First-principles data

| Crystal | Space group | Method | Result |
|---|---|---|---|
| Ba₁₂Ag₆Sn | Im3̄ | r2SCAN | V_zz at the Ba nucleus 3.87 ×10²¹ V/m²; η_Q(Ba) 0.88; Ba NQCC (absolute value) 22.1 MHz; position of the highest-frequency peak in the barium NQR spectrum 12.4 MHz; V_zz at the Ag nucleus 7.95 ×10²¹ V/m²; η_Q(Ag) 0.61 |
| Na5Cm4Si4O17 | I-4 | r2SCAN | energy above the convex hull 15 meV atom⁻¹; E_coh per atom 5.87 eV per atom; mass density 6.48 g/cm3; total magnetization 27 μB per formula unit; ΔH_f (incl. SOC) -2.958 eV per atom |